Simulation summary

Q: What does HSE06 give for AgCuHgSnS4 (I-4)?
A: The magnetic moment is 0.00 μB/formula unit.

Task: estimate the r2SCAN result for BaRu2Al9 (P6/mmm, #191).
Answer: magnetic moment 0.00 μB/formula unit